| Crystal | Symmetry | Functional | Remark | Result |
|---|---|---|---|---|
| monoclinic Mn$_{2}$(SO$_{4}$)(OH)$_{2}$ | No. 15 | r2SCAN+U | - | √⟨u_a²⟩ of Mn at 298 K 0.106 angstrom; RMS atomic displacement (Mn, b axis, 298 K) 0.088 angstrom; Mn c-axis RMS displacement at 298 K 0.092 angstrom; √⟨u_a²⟩ of H at 298 K 0.140 angstrom; RMS atomic displacement (H, b axis, 298 K) 0.172 angstrom; H c-axis RMS displacement at 298 K 0.185 angstrom |
| monoclinic MoO$_{2}$ | - | B3LYP | in its own antiferromagnetic order | net magnetization 0.00 μB/atom |